Calculated properties

Sr$_{6}$Co$_{5}$O$_{15}$ (C2) | r²SCAN+U | vibrational entropy S$_{vib}$ at T = 50 K: 36 J/(mol K) | vibrational entropy S$_{vib}$ at T = 100 K: 133 J/(mol K) | vibrational entropy S$_{vib}$ at T = 200 K: 341 J/(mol K) | vibrational entropy S$_{vib}$ at T = 298 K: 520 J/(mol K) | vibrational entropy S$_{vib}$ at T = 600 K: 915 J/(mol K) | vibrational entropy S$_{vib}$ at T = 1000 K: 1232 J/(mol K)
RbCeSe2 (R-3m) | r²SCAN+rVV10 | vibrational entropy S$_{vib}$ at T = 50 K: 27.2 J/(mol K) | vibrational entropy S$_{vib}$ at T = 100 K: 73.2 J/(mol K) | vibrational entropy S$_{vib}$ at T = 200 K: 135.2 J/(mol K) | vibrational entropy S$_{vib}$ at T = 298 K: 173.6 J/(mol K) | vibrational entropy S$_{vib}$ at T = 600 K: 242.4 J/(mol K) | vibrational entropy S$_{vib}$ at T = 1000 K: 293.2 J/(mol K)
sodium cuprate(III) (NaCuO2) (C2/m) | r2SCAN | vibrational entropy S$_{vib}$ at T = 50 K: 4.4 J/(mol K) | vibrational entropy S$_{vib}$ at T = 100 K: 19.2 J/(mol K) | vibrational entropy S$_{vib}$ at T = 200 K: 52.4 J/(mol K) | vibrational entropy S$_{vib}$ at T = 298 K: 80.4 J/(mol K) | vibrational entropy S$_{vib}$ at T = 600 K: 140.4 J/(mol K) | vibrational entropy S$_{vib}$ at T = 1000 K: 189.2 J/(mol K)
Y3Ga3Cr2O12 (Ia-3d) | r²SCAN+U | vibrational entropy S$_{vib}$ at T = 50 K: 12 J/(mol K) | vibrational entropy S$_{vib}$ at T = 100 K: 68 J/(mol K) | vibrational entropy S$_{vib}$ at T = 200 K: 212 J/(mol K) | vibrational entropy S$_{vib}$ at T = 298 K: 344 J/(mol K) | vibrational entropy S$_{vib}$ at T = 600 K: 642 J/(mol K) | vibrational entropy S$_{vib}$ at T = 1000 K: 884 J/(mol K)
C14 zirconium dialuminide (ZrAl2) (P6$_{3}$/mmc) | r2SCAN | vibrational entropy S$_{vib}$ at T = 50 K: 2.4 J/(mol K) | vibrational entropy S$_{vib}$ at T = 100 K: 15.9 J/(mol K) | vibrational entropy S$_{vib}$ at T = 200 K: 48.0 J/(mol K) | vibrational entropy S$_{vib}$ at T = 298 K: 72.9 J/(mol K) | vibrational entropy S$_{vib}$ at T = 600 K: 121.8 J/(mol K) | vibrational entropy S$_{vib}$ at T = 1000 K: 159.3 J/(mol K)
silver zirconium phosphate (AgZr2(PO4)3) (R-3c) | r2SCAN | vibrational entropy S$_{vib}$ at T = 50 K: 52 J/(mol K) | vibrational entropy S$_{vib}$ at T = 100 K: 122 J/(mol K) | vibrational entropy S$_{vib}$ at T = 200 K: 254 J/(mol K) | vibrational entropy S$_{vib}$ at T = 298 K: 362 J/(mol K) | vibrational entropy S$_{vib}$ at T = 600 K: 605 J/(mol K) | vibrational entropy S$_{vib}$ at T = 1000 K: 814 J/(mol K)
lithium zinc orthogermanate (Li2ZnGeO4) (Pc) | r2SCAN | vibrational entropy S$_{vib}$ at T = 50 K: 7.2 J/(mol K) | vibrational entropy S$_{vib}$ at T = 100 K: 28.0 J/(mol K) | vibrational entropy S$_{vib}$ at T = 200 K: 81.6 J/(mol K) | vibrational entropy S$_{vib}$ at T = 298 K: 132.8 J/(mol K) | vibrational entropy S$_{vib}$ at T = 600 K: 248.8 J/(mol K) | vibrational entropy S$_{vib}$ at T = 1000 K: 344.8 J/(mol K)
BaNiNpO$_{6}$ (C2) | r²SCAN+U | vibrational entropy S$_{vib}$ at T = 50 K: 24.3 J/(mol K) | vibrational entropy S$_{vib}$ at T = 100 K: 66.6 J/(mol K) | vibrational entropy S$_{vib}$ at T = 200 K: 147.6 J/(mol K) | vibrational entropy S$_{vib}$ at T = 298 K: 213.3 J/(mol K) | vibrational entropy S$_{vib}$ at T = 600 K: 351.9 J/(mol K) | vibrational entropy S$_{vib}$ at T = 1000 K: 461.7 J/(mol K)